Simulation summary

When TaNbSi3As (Cm) is calculated with PBEsol, the conventional cell volume is 196.1 Å³, the number of atoms in the cell is 12 and the volume per atom is 16.35 Å³.
When Au<sub>3</sub>Sn<sub>2</sub>Pb (#155) is calculated with r2SCAN+rVV10, the conventional cell volume (hexagonal axes, Z = 6) is 842.8 Å³.
When La<sub>4</sub>O<sub>5</sub> (#87) is calculated with PBEsol, the conventional cell volume (18 atoms) is 322.2 Å³.
We ran PBE on Ba<sub>2</sub>BiTaO<sub>6</sub> (#38) and found that its conventional cell volume (Z = 2) is 351.2 Å³.
We ran r2SCAN+rVV10 on Ba3Bi2MgO9 (P-3m1) and found that its conventional cell volume is 219.1 Å³, its number of formula units Z is 1 and its volume per atom is 14.61 Å³.
When Mn<sub>3</sub>Si<sub>2</sub>Se<sub>6</sub> (#163) is calculated with r2SCAN+rVV10, the conventional cell volume is 484.4 Å³ and the number of atoms in the cell is 22.
When Sr<sub>2</sub>TiSnO<sub>6</sub> (#87) is calculated with r2SCANh, the conventional cell volume (Z = 2) is 249.2 Å³.
We ran r2SCAN on V<sub>3</sub>Ni<sub>2</sub>Ge (#227) and found that its conventional cell volume is 1238 Å³ and its number of atoms in the cell is 96.
We ran PBEsol on Sc<sub>2</sub>InAlN<sub>4</sub> (#10) and found that its conventional cell volume is 86.79 Å³ and its number of atoms in the cell is 8.
We ran PBEsol on Ti<sub>2</sub>CN (#123) and found that its conventional cell volume is 38.32 Å³, its number of formula units Z is 1 and its volume per atom is 9.581 Å³.
We ran PET-OMat-S (machine-learned potential) on Mn<sub>3</sub>Cr<sub>5</sub> (#229) and found that its conventional cell volume (Z = 2) is 180.0 Å³ and its volume per atom is 11.25 Å³.
When KCuS (#63) is calculated with r2SCAN+rVV10, the conventional cell volume is 289.2 Å³ and the number of atoms in the cell is 12.
When ScBi<sub>3</sub>Sb<sub>2</sub>Te<sub>9</sub> (#156) is calculated with rev-vdW-DF2, the conventional cell volume is 498.5 Å³ and the number of atoms in the cell is 15.
When Cs<sub>4</sub>Re<sub>2</sub>O<sub>9</sub> (#85) is calculated with r2SCAN0, the conventional cell volume is 843.3 Å³, the number of formula units Z is 2 and the volume per atom is 28.11 Å³.
We ran vdW-DF3-opt2 on Ni4B3 (Pnma) and found that its conventional cell volume is 233.2 Å³, its number of formula units Z is 4 and its volume per atom is 8.330 Å³.
When Ti<sub>2</sub>CoH<sub>2</sub> (#139) is calculated with MS-PBEl, the conventional cell volume is 96.90 Å³ and the number of formula units Z is 2.
When IrCu<sub>5</sub> (#155) is calculated with OFR2, the conventional cell volume (hexagonal axes) is 215.7 Å³ and the number of atoms in the cell is 18.
We ran LDA on chalcopyrite CuGaS<sub>2</sub> and found that its conventional cell volume is 287.7 Å³, its number of atoms in the cell is 16 and its volume per atom is 17.98 Å³.
When LaThO<sub>2</sub>(IO<sub>4</sub>) (#7) is calculated with r2SCAN+D4, the conventional cell volume (Z = 2) is 268.0 Å³.
We ran r2SCAN+rVV10 on Cs<sub>3</sub>Sb (#194) and found that its conventional cell volume (8 atoms) is 430.6 Å³.
We ran LDA on CdZnV2O7 (C2) and found that its conventional cell volume (Z = 2) is 272.9 Å³ and its volume per atom is 12.41 Å³.
We ran PET-OMat-S (machine-learned potential) on HfZrAl (#6) and found that its conventional cell volume is 124.5 Å³ and its number of formula units Z is 2.
When NbV<sub>7</sub>C<sub>8</sub> (#156) is calculated with r2SCAN, the conventional cell volume (16 atoms) is 164.2 Å³.
When BaPO3 (R3m) is calculated with PBEsol, the conventional cell volume (hexagonal axes, 30 atoms) is 744.4 Å³ and the volume per atom is 24.81 Å³.
When Sc<sub>4</sub>Bi<sub>2</sub>AsTe (#65) is calculated with PET-OMat-S (machine-learned potential), the conventional cell volume is 405.0 Å³ and the number of atoms in the cell is 16.
When K2Cd2SnTe4 (C2/m) is calculated with r2SCAN+SOC, the conventional cell volume is 635.6 Å³ and the number of atoms in the cell is 18.
We ran HSE06 on HfTaVC<sub>2</sub> (#5) and found that its conventional cell volume (Z = 2) is 129.1 Å³.
We ran r2SCAN+D3(BJ) on HfSn2S2Se4 (P3m1) and found that its conventional cell volume (Z = 1) is 223.8 Å³.
We ran r2SCAN+SOC on A15 V<sub>3</sub>Au (#223) and found that its conventional cell volume (Z = 2) is 113.0 Å³.
When BaAu<sub>5</sub> (#191) is calculated with r2SCAN, the conventional cell volume (Z = 1) is 133.5 Å³.
We ran r2SCAN+rVV10 on AgMg2AlTe4 (I-42m) and found that its conventional cell volume (Z = 2) is 508.8 Å³ and its volume per atom is 31.80 Å³.
When Y<sub>3</sub>Os (#62) is calculated with r2SCAN, the conventional cell volume (Z = 4) is 429.9 Å³.